Task: estimate the DFT-HSE06 result for Ti3RuCN3 in P4mm.
Answer: calculated band-gap energy 0.00 eV

Task: estimate the DFT-PBEsol result for Hf2MnAu9 in P4/mmm (same cell size and shape as Nb2MnAu9).
Answer: K_0 179 GPa

Task: estimate the r2SCAN, with independent particles result for Y4BTe3 in Cmmm.
Answer: imaginary part of the film's refractive index at 365 nm 1.13 and Re(ñ) of the film at 365 nm 2.84

Q: What does r2SCAN+rVV10 give for cubic CdSe(110) on TlSbTe2(10-14)?
A: The interfacial work of separation is 0.507 J/m², the shortest nearest-neighbor distance across the interface is 2.91 angstrom and the potential step due to the interface dipole is 0.577 eV.